DFT results

With HSE06, we obtain for K₃AgCu₂Cl₈ (space group P3̄m1) a calculated bandgap energy of 0.00 eV. Calculations on CdZnS2 (space group P-4m2) with HSE06@PBE yield a calculated bandgap energy of 2.49 eV. Calculations on Ga₄N₃As (space group P3m1) with HSE06 yield a calculated bandgap energy of 0.00 eV. With r2SCAN+rVV10, we obtain for Sr2PdSi (space group R3m) a calculated bandgap energy of 0.00 eV. With HSE06, we obtain for RbLa2CoO5 (space group P4/mbm) a calculated bandgap energy of 3.16 eV. With r²SCAN, we obtain for Ag2TiSiO5 (space group P4/nmm) a calculated bandgap energy of 1.85 eV. Calculations on SnHg₅Se₅Te (space group P3m1) with HISS yield a calculated bandgap energy of 0.00 eV. Calculations on CdTiSeO₆ (space group P312) (at the lattice parameters of CdTiTeO₆) with evGW0@PBEsol yield a calculated bandgap energy of 3.06 eV. Calculations on MgZnSe₂ (space group Pmn2₁) with r2SCAN+rVV10 yield a calculated bandgap energy of 2.50 eV. With GW (G0W0@r2SCAN), we obtain for Ba₂LaNbO₆ (space group C2/m) a calculated bandgap energy of 4.94 eV. With HSE06, we obtain for CdNiSnO₄ (space group Imma) a calculated bandgap energy of 2.08 eV. With r2SCAN+rVV10, we obtain for Al₃Ni₂ (space group Immm) ((100) biaxial strain, ε = -2%) a calculated bandgap energy of 0.00 eV.